Computed values

calcium-ferrite-type CaGa₂O₄ in Pnma was studied in DFT-PBEsol, where its cell volume V (28 atoms) equals 288.4 Å³ and its volume per atom equals 10.30 Å³.
Within HSEsol, antifluorite K₂Te is found to have a unit-cell volume (Z = 4) of 530.0 Å³.
monoclinic WO₂F₂ in Cc was studied in r2SCAN+rVV10, where its unit cell volume equals 286.8 Å³ and its number of formula units Z equals 4.
HfTaV4 in F-43m was studied in HISS+SOC, where its unit cell volume equals 364.3 Å³ and its number of atoms in the cell equals 24.
tetragonal GeSiC₂ in P4̄m2 was studied in DFT-r2SCAN, where its volume of the unit cell equals 44.40 Å³ and its number of formula units Z equals 1.
tetragonal ScGaAl₂P₄ in P4/mmm was studied in SevenNet-0 (machine-learned potential), where its cell volume (8 atoms) equals 137.4 Å³ and its volume per atom equals 17.18 Å³.
orthorhombic Mn₆Fe₅Ge in Cmmm was studied in DFT-PBEsol, where its cell volume V equals 262.0 Å³ and its number of formula units Z equals 2.
orthorhombic Sr₄Au₃Sn in Pmm2 was studied in DFT-r2SCAN, where its unit cell volume (8 atoms) equals 246.6 Å³.
monoclinic Ta₂MoTe₆ in C2/m was studied in rev-vdW-DF2, where its volume of the conventional unit cell equals 479.0 Å³ and its number of atoms in the cell equals 18.
Within MACE-MPA-0+D3(BJ) (machine-learned potential), tetragonal ordered BaZr₀.₅Ti₀.₅O₃ in P4mm is found to have a volume of the conventional unit cell (10 atoms) of 140.5 Å³.
Within DFT (LDA), rhombohedral V₃N₂ in R3̄c is found to have a unit cell volume (hexagonal axes, 30 atoms) of 282.6 Å³ and a volume per atom of 9.421 Å³.
Within Hartree-Fock+SOC, rhombohedral ordered Mg₀.₂Cd₀.₂Zn₀.₆O in R3m is found to have a volume of the unit cell (hexagonal axes, 30 atoms) of 387.6 Å³.
Within DFT-PBEsol, orthorhombic La₂WN₄ in Fddd is found to have a unit-cell volume (56 atoms) of 930.2 Å³ and a volume per atom of 16.61 Å³.
chalcopyrite ZnSnP₂ was studied in DFT-HSE06, where its volume of the unit cell (16 atoms) equals 364.5 Å³.
Within DFT-r2SCAN, Hf12PbGe4C6Bi in P-6 is found to have a unit cell volume of 397.0 Å³ and a number of formula units Z of 1.
Within DFT-PBE, orthorhombic ScFeRh in Imma is found to have a cell volume (Z = 4) of 185.7 Å³.